Simulation summary

According to r2SCAN, ScIr4Zn8 in I4/mmm has a width of hyperbolic range of 0.00 eV and a mean interband ε2 from 800 to 2500 nm of 22.
According to PBEsol, ZrNb4Mn5 in P4/mmm has an energy of formation of -0.14 eV per atom.
At the HSE06 level, orthorhombic LaO4Ta shows a calculated smallest direct gap of 5.187 eV.
According to r²SCAN+rVV10, AgCmSe2 in P-421m has an electrons per atom (filled shells, Ag 4d) of 9.8, a band centre from the valence band top (filled shells, Ag 4d) of -3.64 eV, an electrons per atom (filled shells, Cm 6d) of 1.9, an electrons per atom (filled shells, Cm 5f) of 7.2, a band centre from the valence band top (filled shells, Cm 5f) of -3.02 eV and an electrons per atom (filled shells, Se 4p) of 4.6.
According to r²SCAN+U, As2BaFeO8 in C2/m has a nearest neighbours (As–O) of 1.66 Å, a nearest neighbours (Fe–O) of 1.82 Å and a nearest neighbours (Ba–O) of 2.72 Å.
According to r2SCAN, CoFeP2 in Pmc21 has a net moment of 0.06 μB per atom.
According to r²SCAN+SOC, H6LiMn3O24Se8 in R-3 has a magnetic anisotropy constant of 0.21 MJ/m³, a magnetic anisotropy energy of 0.24 meV per magnetic atom, a magnetic anisotropy field of 2.1 T, a magnetic hardness parameter of 1.98, a bound on the energy product of 14 kJ/m³ and a spin magnetisation of 0.26 T.
At the r2SCAN level, a (10-10)-oriented surface of O9RhSr3Ti2 in P-3m1 (a half-occupied layer of O termination above SrTiO, 2 O and SrRhO) shows a moment within spheres of topmost atoms (Rh) of 0.57 μB.
At the r²SCAN shifted to the HSE06 gap+SOC level, BrCaCl2Tl in Cmcm shows a refractive index at long wavelengths of 1.93, an electronic permittivity of 3.73, a refractive index at 589 nm of 1.99, a birefringence at long wavelengths of 0.043, a birefringence at 589 nm of 0.055 and a Abbe number of 24.
At the the study of a defect in DD-RSH-CAM (with r²SCAN's lattice and size correction) level, interstitial Ba in Ba6Si2O in P21/c shows a defect's acceptor level by DD-RSH-CAM, above the valence-band top of 0.16 eV.
According to r2SCAN, Mg6SrZn6 in Immm has a field gradient Vzz (Sr) of -0.70 ×10²¹ V/m², a field gradient's asymmetry (Sr) of 0.90, a quadrupole coupling size (Sr) of 5.15 MHz and a highest NQR line (Sr) of 0.799 MHz.
According to r2SCAN, pyrochlore Lu2Hf2O7 in Fd-3m has a bulk modulus of 187 GPa.
According to r²SCAN+rVV10, Ba2Ir2Mg in C2/m has a volume of 26.8 Å³ per atom.
At the r²SCAN+DMFT at 600 K with a fixed double counting level, Y6Ni2Rh in Immm (double counting: fixed, bands: r2scan, kelvin: 600) shows a magnetic ions' share of the states at the poorer edge of the gap by DMFT, taken as 0 if there is no gap or a wide band sets it of 0.00 %.
According to PET-MAD-S 1.6 (machine-learned potential), AgCsF6Hf in P312 has a bulk modulus of 23 GPa.
According to r2SCAN, PdTh2 in I4/mcm has a plasma frequency of 3.86 eV, a rms Fermi velocity of 3.97 ×10⁵ m/s, a resistivity times mean free path of 14.2 ×10⁻¹⁶ Ω m², a lowest plasma frequency of 3.85 eV, a highest plasma frequency of 3.86 eV and a resistivity times mean free path along best axis of 14.1 ×10⁻¹⁶ Ω m².